1. tetragonal Cu2ZnGeSe4(001)/tetragonal AgAuF4(100) interface: r²SCAN+rVV10 work of separation 0.47 J/m^2, minimum interfacial distance 2.09 Å, interface dipole potential -1.47 eV
2. CsK2CuGe4 (Pnma): HSE06 hybrid DFT calculated minimum direct energy gap 0.82 eV, calculated band-gap energy (incl. SOC) 0.81 eV
3. tetragonal CoPt4 (I4/mmm): r2SCAN meta-GGA (remark: metallic, and in good metals electrons carry most of the heat) bulk modulus divided by modulus of rigidity 3.07, vl 4.36 km/s, shear wave velocity 2.08 km/s, average acoustic velocity 2.33 km/s, TD 285 K, minimum lattice thermal conductivity 0.79 W/m-K
4. orthorhombic Co5Ga4La2 (Fmmm): r2SCAN meta-GGA magnitude of e²qQ/h at the Ga site 32.9 MHz, highest Ga NQR frequency 17.6 MHz
5. cubic FrMo2O6 (Fd-3m): r²SCAN+U magnetization M 0.1 Bohr magnetons per atom
6. orthorhombic Zn2SnO4(101) [spinel (111)]/orthorhombic InGaN2(100) [wurtzite (11-20)] interface: r²SCAN+rVV10 work of separation 1.81 J/m^2, minimum interfacial distance 1.89 Å, interface dipole potential -0.955 eV
7. orthorhombic S2SiY3 (Immm): r2SCAN meta-GGA (remark: metallic, and in good metals electrons carry most of the heat) bulk modulus divided by modulus of rigidity 1.45, vl 6.07 km/s, shear wave velocity 3.64 km/s, average acoustic velocity 4.03 km/s, TD 424 K, minimum lattice thermal conductivity 0.93 W/m-K
8. orthorhombic Ag2GeSTe2 (Cmc21), pressure: 3 GPa: GGA-PBEsol lowest Γ-point phonon frequency excluding acoustic modes (imaginary reported as negative) 17.76 cm-1
9. monoclinic Ca2PPd6 (C2/m): r2SCAN meta-GGA perceptual lightness L* 76, CIELAB a* 1, b* 3, CIE 1976 a,b chroma 3
10. orthorhombic BaInNaS3 (Cmcm): r²SCAN+rVV10 minimum In–S interatomic distance 2.42 Å, minimum Na–S interatomic distance 2.78 Å, minimum Ba–S interatomic distance 3.22 Å
11. monoclinic Br2LaS2Sb (P21/c), oxygen replacing bromine, 4e position (0.34, 0.18, 0.66), grown under conditions most conducive to this defect: r²SCAN+rVV10 with HSE06 band edges E_form at the VBM (q = +1) 1.42 eV, E_form at the VBM (q = -1) 2.64 eV
12. orthorhombic Ge4LiNaO9 (Pca21): r2SCAN meta-GGA calculated bandgap energy 3.6 eV
13. tetragonal FeMg30NiO32 (P4/mmm), for T = 600 K: r²SCAN+U phononic part of the thermal conductivity 15 W/m-K, lattice thermal conductivity κ_pure of isotopically pure material 15 W/m-K, polycrystalline lattice thermal conductivity (100 nm grain size) 8.9 W/m-K, phonon thermal diffusivity 3.6 mm²/s, volumetric heat capacity at constant volume 4.11 MJ/(m³ K), heat-capacity-weighted anharmonic linewidth (% of frequency) 2.2
14. monoclinic CsSbSe2 (P21/c): B3LYP cell length a 8.752 Å, lattice parameter b 10.596 Å, unit-cell parameter c 7.529 Å, β 99.18 deg
15. cubic O7Pd2Sc2 (Fd-3m), for T = 300 K: r2SCAN meta-GGA upper cut-off frequency enclosing 50% of the integrated spectral thermal conductivity κ(ω) for 100 nm grains 99 cm-1, upper cut-off frequency enclosing 90% of the integrated spectral thermal conductivity κ(ω) for 100 nm grains 250 cm-1
16. FePdSbO6 (P-31c): r²SCAN+U average electron effective mass 3.20 m₀
17. hexagonal La2LiSi2Zn (P-6m2), using the La2CuZnSi2 cell parameters: GGA-PBEsol phonon-limited basal-plane resistivity at 300 K 107.9 micro-ohm cm, e-ph resistivity at 300 K (I ∥ c) 186.6 micro-ohm cm, electron-phonon coupling strength λ 0.772, mean free path of electrons at 300 K 1.926 nm
18. tetragonal AlBaGaTe4 (P4/nbm), (110) surface, terminated by half a layer of Ba, with Te beneath: r²SCAN+rVV10 direction-averaged surface stress (tensile positive) -0.1 N/m
19. cubic BaBr8Na6 (Fm-3m): r²SCAN+rVV10 shifted to the HSE06 gap absorption threshold for vertical transitions at α = 10 μm⁻¹ 6.25 eV, 589 nm absorption coefficient due to k-conserving transitions 0.00 per μm, theoretical maximum power conversion efficiency of a 0.5 μm thick solar cell from direct absorption 0.0 %
20. monoclinic Ba3Hf2O8 (C2/m): HSE06 hybrid DFT calculated minimum direct energy gap 5.04 eV, calculated band-gap energy (incl. SOC) 5.00 eV, ρ 7.61 g/cm3, energy relative to the most stable decomposition products 55 meV atom⁻¹
21. monoclinic Ca3MgN2 (C2/m): r²SCAN+rVV10 absorptive part of the interband relative permittivity at 3 eV 5.1, absorptive part of the interband relative permittivity at 5 eV 3.5
22. non-crystalline C53B28Si19 (2.455 g/cm3): r²SCAN+rVV10 (remark: a learned potential made the glass) system pressure -5.4 GPa
23. tetragonal Cd4Mg3Zr (P4/mmm): r2SCAN meta-GGA real part of the dielectric constant at a wavelength of 633 nm -5.8, Im(ε) at 633 nm 24
24. NaCr5Se8 (C2/m): HSE06 hybrid DFT calculated bandgap energy 0.8 eV